Q: What does an optimally tuned hybrid (PBE-based, with a spin-orbit correction) give for NaSbSe₂ (R-3m, #166)?
A: The calculated lowest direct band gap minus fundamental band gap from the optimally tuned hybrid is 0.23 eV.